{"compound": "Fe₅CoSi₂", "space_group": "P-4m2", "method": "AM05", "cell volume V [Å³]": 83.87, "number of atoms in the cell": 8}
{"compound": "MgRuO₄F", "space_group": "C2/m", "method": "hybrid DFT (HSE06)", "cell volume V (28 atoms) [Å³]": 437.0}
{"compound": "Fe₅GeSi₂", "space_group": "Cmcm", "method": "DFT (r2SCAN)", "cell volume V [Å³]": 382.7, "number of formula units Z": 4, "volume per atom [Å³]": 11.96}
{"compound": "InScY₄Sb₆", "space_group": "Cm", "method": "HISS", "cell volume V [Å³]": 849.4, "number of atoms in the cell": 24, "volume per atom [Å³]": 35.39}
{"compound": "YAuAgGa", "space_group": "Imm2", "method": "PET-OMat-S (machine-learned potential)", "cell volume V (Z = 2) [Å³]": 159.0}
{"compound": "Cs₂Ga₂SeTe₃", "space_group": "C2", "method": "DFT-PBEsol", "cell volume V [Å³]": 589.1, "number of formula units Z": 2}
{"compound": "Ti₃Ge", "space_group": "Pm-3n", "method": "DFT (LDA)", "cell volume V [Å³]": 121.0, "number of atoms in the cell": 8, "volume per atom [Å³]": 15.12}
{"compound": "Rb₂KAlF₆", "space_group": "Fm-3m", "method": "revPBE+D3(BJ)", "cell volume V (Z = 4) [Å³]": 688.3}
{"compound": "SO2Cl2", "space_group": "Fdd2", "method": "r2SCAN+D3(BJ)", "remark": "doubtful", "cell volume V (40 atoms) [Å³]": 847.5, "volume per atom [Å³]": 21.19}
{"compound": "PdCuAuSn", "space_group": "Pmm2", "method": "DFT-PBEsol", "cell volume V [Å³]": 128.5, "number of formula units Z": 2}
{"compound": "Pt₂NiCuAl₆", "space_group": "P3m1", "method": "DFT (r2SCAN)", "cell volume V (10 atoms) [Å³]": 150.9}
{"compound": "BaZr₂F₁₀", "space_group": "C2/c", "method": "DFT (r2SCAN)", "cell volume V (52 atoms) [Å³]": 799.2}
{"compound": "Mg₃MoO₆", "space_group": "R3", "method": "DFT (r2SCAN)", "cell volume V (hexagonal axes) [Å³]": 314.1, "number of formula units Z": 3, "volume per atom [Å³]": 10.47}
{"compound": "Hf₂CBi", "space_group": "P6₃/mmc", "method": "TPSS", "cell volume V (Z = 2) [Å³]": 144.8}
{"compound": "Mn₂VGeN", "space_group": "I4/mcm", "method": "PET-OMat-S (machine-learned potential)", "cell volume V [Å³]": 226.8, "number of atoms in the cell": 20}
{"compound": "Co4PtSi10", "space_group": "C2/m", "method": "MACE-MPA-0 (machine-learned potential)", "cell volume V [Å³]": 407.1, "number of formula units Z": 2}
{"compound": "VSi2", "space_group": "Fddd", "method": "hybrid DFT (HSE06)", "cell volume V (24 atoms) [Å³]": 297.7}
{"compound": "AuCrO2", "space_group": "R-3m", "method": "DFT (r2SCAN)", "remark": "not the ground state", "cell volume V (hexagonal axes, Z = 3) [Å³]": 144.2}
{"compound": "defect chalcopyrite CdGa2Te4", "space_group": "I-4", "method": "r2SCANh", "cell volume V (Z = 2) [Å³]": 457.5}
{"compound": "ZrCd₂", "space_group": "Fddd", "method": "SCAN", "cell volume V (Z = 8) [Å³]": 516.7}
{"compound": "CuGaW₂O₈", "space_group": "P2", "method": "r2SCAN+D3(BJ)", "cell volume V [Å³]": 127.1, "number of atoms in the cell": 12}
{"compound": "ZnAlGaSe₄", "space_group": "I-4", "method": "DFT-PBEsol", "cell volume V [Å³]": 330.0, "number of formula units Z": 2, "volume per atom [Å³]": 23.57}
{"compound": "Sb₃AsP₄", "space_group": "P1", "method": "PET-MAD-S 1.6+D3(BJ) (machine-learned potential)", "remark": "doubtful: it relaxed to a cell whose proportions differ from the given one's by over 8%", "cell volume V (8 atoms) [Å³]": 192.2}
{"compound": "Nb₂RuCo", "space_group": "P4/mmm", "method": "DFT-PBEsol", "remark": "not the ground state", "cell volume V [Å³]": 59.08, "number of atoms in the cell": 4}
{"compound": "Rb₂TeBr₅Cl", "space_group": "I4", "method": "SevenNet-l3i5 (machine-learned potential)", "cell volume V [Å³]": 676.2, "number of atoms in the cell": 18}
{"compound": "MgCd₂O₃", "space_group": "P3m1", "method": "DFT-PBE", "cell volume V (Z = 1) [Å³]": 91.62}
{"compound": "Mn5Al3", "space_group": "Im-3m", "method": "DFT (r2SCAN)", "cell volume V (Z = 2) [Å³]": 226.6}
{"compound": "TiSiO₄", "space_group": "Cmmm", "method": "PBEsol+U", "cell volume V [Å³]": 109.6, "number of formula units Z": 2}
{"compound": "MgHg₄STe₄", "space_group": "Imm2", "method": "DFT (r2SCAN)", "cell volume V [Å³]": 656.2, "number of formula units Z": 2, "volume per atom [Å³]": 32.81}
{"compound": "Pb₅STe₄", "space_group": "C2/m", "method": "DFT (r2SCAN)", "cell volume V [Å³]": 661.5, "number of formula units Z": 2}
{"compound": "ZrSi₃C₂Ge₂", "space_group": "P-4m2", "method": "DFT-PBEsol", "cell volume V (Z = 1) [Å³]": 120.5}
{"compound": "LaCePt₈In₂", "space_group": "P-4m2", "method": "DFT-PBEsol", "cell volume V (12 atoms) [Å³]": 219.5, "volume per atom [Å³]": 18.29}